Computed values

formula & symmetry & theory & Fröhlich effective mass for holes [mₑ] & electron Fröhlich mass [mₑ] \\
\hline
MgZn$_2$S$_3$ & Cmc2$_1$ & DFT (r2SCAN) & 1.2 & 0.23 \\